First-principles data

| Compound | Space group | System | measured | Method | Result |
|---|---|---|---|---|---|
| Nd$_2$O$_2$S | P$\bar{3}$m1 | 600 K | - | r2SCAN | lattice thermal conductivity 6.6 W/(m K); isotopically pure lattice thermal conductivity 6.7 W/(m K); lattice thermal conductivity in 100 nm grains 4.4 W/(m K); lattice thermal diffusivity 3.1 mm²/s; isochoric heat capacity 2.13 MJ/(m³ K); heat capacity weighted anharmonic linewidth percent of frequency 2.8 |
| ScCr$_2$Pd$_9$ intermetallic | P4/mmm | - | - | r2SCAN | nearest neighbours (Cr–Pd) 2.74 Å; nearest neighbours (Pd–Pd) 2.76 Å; nearest neighbours (Sc–Pd) 2.77 Å |
| Sn$_2$ClF$_3$ | P2$_1$3 | - | - | r2SCAN | highest polar longitudinal frequency 461 cm-1 |
| potassium osmium sulfide K$_3$OsS$_4$ | I4/mmm | cell parameters taken from Rb$_3$OsS$_4$ | - | r2SCAN | magnetic moment 0.17 μB/atom |
| Rb$_2$PbGeO$_4$ | Pmmn | - | - | r2SCAN shifted to the HSE06 gap | refractive index at long wavelengths 1.85; electronic permittivity 3.41; refractive index at 589 nm 1.90; birefringence at long wavelengths 0.051; birefringence at 589 nm 0.062; Abbe number 24 |
| nickel indium oxide Ni$_2$InO$_4$ | Fd$\bar{3}$m | - | - | r2SCAN+U | nearest neighbours (Ni–O) 2.02 Å; nearest neighbours (In–O) 2.06 Å |
| Zn2TiO4 | R-3 | - | Zn2TiO4 (cubic inverse spinel, Fd-3m): optical gap 3.56 eV (direct Tauc plot, phase assigned within multiphase powder, diffuse reflectance Tauc plot); Zn2TiO4 (spinel, Fd-3m): density 5.12 g/cm³ | HSEsol | calculated least direct gap 5.07 eV; density 4.26 g/cm³; energy above competing phases 43 meV/atom |
| SmPdP | P63/mmc | (0001) surface, ending in half a plane of Sm over PdP | - | r2SCAN | work function 2.52 eV |